AgGeNH3I3 [Cc, #9] by HSE06 -> unit cell volume 999.0 Å³, number of atoms in the cell 36
Co2PtNiAl2 [P4mm] by r2SCAN -> cell volume 72.22 Å³, number of atoms in the cell 6
Cs2Fe2O9P2 [P-1, #2] by r2SCAN+U -> unit cell volume (Z = 1) 260.9 Å³
Bi4ZnRh [P4/mmm, #123] by PET-OMat-S (machine-learned potential) -> unit cell volume (Z = 1) 165.4 Å³